First-principles data

compound; space group; theory; result
CdBiBr; Cm; r2SCAN+rVV10; "electron mass within layers 0.19 m_e; electron density of states mass 0.34 m_e; effective density of conduction states at 300 K 5e+18 per cm³; distance to the next conduction band 1.55 eV; hole mass 0.57 m_e; hole mass within layers 0.45 m_e"
CrSbS3; P2_1/m; r2SCAN+rVV10; "electron mass within layers 0.69 m_e; electron density of states mass 0.99 m_e; effective density of conduction states at 300 K 2.5e+19 per cm³; distance to the next conduction band of its spin 0.01 eV; distance to the conduction bottom of the other spin 0.44 eV; hole mass 0.91 m_e"
BiCu3O8Se2Cl; Pmmn; r2SCAN+rVV10; "electron mass within layers 1.9 m_e; electron density of states mass 1.2 m_e; effective density of conduction states at 300 K 3.4e+19 per cm³; distance to the next conduction band of its spin 0.02 eV; distance to the conduction bottom of the other spin 2.05 eV; hole mass 2.3 m_e"
ZrSnSeS3; Pmn21; r2SCAN+rVV10; "electron mass within layers 0.36 m_e; electron density of states mass 1.8 m_e; effective density of conduction states at 300 K 6.3e+19 per cm³; distance to the next conduction band 0.00 eV; hole mass 1.0 m_e; hole mass within layers 3.2 m_e"
EuCa2I6; C2/m; r2SCAN+rVV10; "electron mass within layers 0.56 m_e; electron density of states mass 0.55 m_e; effective density of conduction states at 300 K 1e+19 per cm³; distance to the next conduction band of its spin 0.42 eV; distance to the conduction bottom of the other spin 0.27 eV; hole mass 25 m_e"
TaScS4; P2/m; r2SCAN+rVV10; "electron mass within layers 0.29 m_e; electron density of states mass 0.91 m_e; effective density of conduction states at 300 K 2.2e+19 per cm³; distance to the next conduction band 1.10 eV; hole mass 0.60 m_e; hole mass within layers 1.5 m_e"
MnS2; Pmn2_1; r2SCAN+rVV10; "electron mass within layers 0.90 m_e; electron density of states mass 3.5 m_e; effective density of conduction states at 300 K 1.6e+20 per cm³; distance to the next conduction band of its spin 0.00 eV; hole mass 0.63 m_e; hole mass within layers 0.45 m_e"
DySbI6; C2; r2SCAN+rVV10; "electron mass within layers 1.8 m_e; electron density of states mass 2.4 m_e; effective density of conduction states at 300 K 9.3e+19 per cm³; distance to the next conduction band 0.19 eV; hole mass 1.2 m_e; hole mass within layers 1.1 m_e"